Computed values

According to MACE-MPA-0 (machine-learned potential), Pd3In in P6_3/mmc, no. 194 has a cell volume V (8 atoms) of 132.7 Å³.
According to PET-MAD-S 1.6 (machine-learned potential), Ge3Si5 in R3m, no. 160 has a cell volume V (hexagonal axes) of 505.6 Å³ and a number of formula units Z of 3.
According to r2SCAN meta-GGA, NbON in C2/m, no. 12 has a cell volume V of 324.5 Å³, a number of formula units Z of 8 and a volume per atom of 13.52 Å³.
At the RPBE level, δ-NbN shows a cell volume V (Z = 4) of 87.46 Å³.
At the GFN1-xTB (tight binding) level, CoNiSi4 in C2/m, no. 12 shows a cell volume V (12 atoms) of 170.1 Å³ and a volume per atom of 14.17 Å³.
According to r2SCAN meta-GGA, CoNiAs in F-43m, no. 216 has a cell volume V of 154.6 Å³ and a number of formula units Z of 4.
At the r2SCAN+rVV10 level, Cs2Bi2ZnS5 in Pnma, no. 62 shows a cell volume V (40 atoms) of 1174 Å³.
According to SevenNet-0 (machine-learned potential), SiSb2O7 in P63/m has a cell volume V (Z = 2) of 301.4 Å³.
According to r2SCAN meta-GGA, YAl3C3 in P63/mmc has a cell volume V of 174.8 Å³, a number of atoms in the cell of 14 and a volume per atom of 12.48 Å³.
At the r2SCAN meta-GGA level, HfNiAl in Imma, no. 74 shows a cell volume V of 180.7 Å³, a number of atoms in the cell of 12 and a volume per atom of 15.06 Å³.
According to DFT (PBE), LiCrF4 in P2/c, no. 13 has a cell volume V of 133.6 Å³ and a number of atoms in the cell of 12.
According to DFT-LDA, half-Heusler TaFeSb has a cell volume V (Z = 4) of 198.7 Å³.